Computed values

formula, space group, functional, remark, result
CeO(SeO₄), "C2/c, monoclinic", DFT-r2SCAN, -, n-type DOS effective mass 24 mₑ; electron effective density of states (Nc) at 300 K 2.9e+21 cm⁻³; energy distance from the lowest conduction band to the next 0.00 eV; hole effective mass 1.7 mₑ; hole density-of-states effective mass 10 mₑ; effective density of states at the valence band edge at 300 K 8.4e+20 cm⁻³
La₂SeSF₂, "P4mm, tetragonal", DFT-r2SCAN, signs depend on the cell's orientation, Pockels tensor component r13 -0.90 pm/V; Pockels tensor component r33 0.75 pm/V; Pockels tensor component r51 -0.35 pm/V